DFT results

Ta3Co5B2 (P4/mbm) | DFT-r2SCAN | pressure coefficient of the highest-frequency mode: 4.1 cm-1/GPa | Grüneisen constant of the highest-frequency vibration: 1.86 | lowest mode gamma of vibrations at 50 cm-1 or higher: 0.8 | B_0: 258 GPa
3R-niobium(IV) selenide (R3m) | r2SCAN+rVV10 | pressure coefficient of the highest-frequency mode: 1.2 cm-1/GPa | Grüneisen constant of the highest-frequency vibration: 0.14 | lowest mode gamma of vibrations at 50 cm-1 or higher: 0.14 | B_0: 35 GPa [experiment: NbSe2 (P63/mmc): bulk modulus 41 GPa]
AgHg2BSe4 (I-4) | r2SCAN+rVV10 | pressure coefficient of the highest-frequency mode: 11.1 cm-1/GPa | Grüneisen constant of the highest-frequency vibration: 1.32 | lowest mode gamma of vibrations at 50 cm-1 or higher: 1.0 | B_0: 64 GPa
dihafnium sulfide (Hf2S) (P63/mmc) | DFT-r2SCAN | pressure coefficient of the highest-frequency mode: 4.1 cm-1/GPa | Grüneisen constant of the highest-frequency vibration: 1.78 | lowest mode gamma of vibrations at 50 cm-1 or higher: 0.4 | B_0: 139 GPa